Calculated properties

Formula	Symmetry	Method	Result
IrSb3	Im-3	BLYP	unit-cell volume (32 atoms) 880.6 Å³
Mn2FeNi	#123	MEAM (force field)	volume of the unit cell 47.41 Å³; number of formula units Z 1
Ba2BeB6O12	#160	r²SCAN	unit cell volume (hexagonal axes) 661.5 Å³; number of atoms in the cell 63
Cu2GaBSe4	#82	r²SCAN	unit-cell volume (16 atoms) 308.6 Å³; volume per atom 19.29 Å³